DFT results

HSE06 gives (NO)(PF₆) (P2₁3, No. 198) a calculated least direct gap of 4.65 eV.
HSE06 predicts that AgGa(SeO4)2 (P-3) has a calculated least direct gap of 4.19 eV, a calculated band gap with spin-orbit coupling of 4.04 eV and a calculated least direct gap with spin-orbit coupling of 4.04 eV.
HSE06 gives LaCuTe2 (P21/c) a calculated least direct gap of 1.21 eV and a calculated band gap with spin-orbit coupling of 0.96 eV.
HSE06 predicts that C₂₂H₂₄La₂O₁₆ (P-1, No. 2) has a calculated least direct gap of 4.73 eV and a calculated band gap with spin-orbit coupling of 4.63 eV.
r2SCAN gives Zn3MoO6 (P63/mcm) a calculated least direct gap of 1.90 eV.
r²SCANh predicts that MnV2O4 (Fd-3m) has a calculated least direct gap of 1.89 eV.
HSE06 gives ScOsH₅ (Cmcm, No. 63) a calculated least direct gap of 2.31 eV, a calculated band gap with spin-orbit coupling of 1.98 eV and a calculated least direct gap with spin-orbit coupling of 2.16 eV.
HSE06 predicts that Na2LiCuF6 (P21/c) has a calculated least direct gap of 4.19 eV.